Calculated properties

When Ca₂Ru₂Al (Immm) is calculated with DFT-r2SCAN, the unit-cell volume is 208.2 Å³, the number of atoms in the cell is 10 and the volume per atom is 20.82 Å³.

We ran DFT-r2SCAN on CoCu2In3 (Cmmm) and found that its volume of the conventional unit cell (Z = 2) is 214.7 Å³ and its volume per atom is 17.89 Å³.

When TlAsP₂Se₆ (P2₁) is calculated with DFT-PBEsol, the cell volume (20 atoms) is 514.1 Å³.

When zirconium monotelluride (P6̄m2) is calculated with PET-OMAD-S (machine-learned potential), the conventional cell volume is 46.81 Å³ and the number of formula units Z is 1.

When SnBi (C2/m) is calculated with r2SCAN+rVV10, the volume of the conventional unit cell (8 atoms) is 243.2 Å³.

When cubic arsenious oxide is calculated with r2SCAN+D3(BJ), the unit cell volume (80 atoms) is 1299 Å³ and the volume per atom is 16.23 Å³.

We ran DFT-PBEsol on Cu3Sb2P4 (P-43m) and found that its cell volume (Z = 1) is 187.4 Å³.

We ran r2SCAN+rVV10 on Ba₄AuZn (P4/mmm) and found that its conventional cell volume (Z = 1) is 250.0 Å³.

We ran r2SCAN+rVV10 on Cu5InSe4 (P21) and found that its unit cell volume (20 atoms) is 384.2 Å³.

We ran DFT-HSE06 on MgLaScCd (Imm2) and found that its volume of the unit cell is 214.9 Å³ and its number of atoms in the cell is 8.

When Ca₃ZnCu₂O₆ (P2/m) is calculated with DFT-PBE, the cell volume V (12 atoms) is 146.7 Å³.

When BaTaO₃ (Pm3̄m) is calculated with DFT (LDA), the volume of the conventional unit cell is 66.23 Å³, the number of formula units Z is 1 and the volume per atom is 13.25 Å³.

When AgPd2Te4 (P2/m) is calculated with r2SCAN+rVV10, the unit-cell volume is 172.0 Å³ and the number of formula units Z is 1.

When beta-magnesium molybdate (C2/m) is calculated with r2SCAN+rVV10, the volume of the unit cell (48 atoms) is 635.0 Å³ and the volume per atom is 13.23 Å³.

We ran DFT-r2SCAN on Cu₂CdGeTe₂Se₂ (Fmm2) and found that its conventional cell volume is 825.6 Å³, its number of atoms in the cell is 32 and its volume per atom is 25.80 Å³.

We ran DFT-PBEsol on PbSnZnS3 (I4mm) and found that its unit cell volume (Z = 2) is 271.0 Å³.